Computed values

[r2SCAN meta-GGA] AgCoS2 (R3m): volume = 16.4 Å^3/atom
[r²SCAN+rVV10] Tl2Hg2UI6 (C2/m): convex hull distance ΔE_hull = 108 meV/atom, E_coh per atom = 2.58 eV atom⁻¹, density = 6.43 g/cm3, formation enthalpy with spin-orbit coupling = -0.630 eV atom⁻¹
[r2SCAN meta-GGA] intermetallic Mg₃RhIn₂ (Cmmm, orthorhombic): n(Rh 4d) per atom summed over filled states = 8.9, normalized first moment of the occupied Rh 4d projected density of states about EF = -2.30 eV, n(In 5s) per atom summed over filled states = 1.4, normalized first moment of the occupied In 5s projected density of states about EF = -5.83 eV, n(In 5p) per atom summed over filled states = 2.8, normalized first moment of the occupied In 5p projected density of states about EF = -3.10 eV
[r2SCAN meta-GGA] calcium gallium aluminum sulfide CaGaAlS₄ (Cmcm, orthorhombic): enthalpy of formation = -1.45 eV atom⁻¹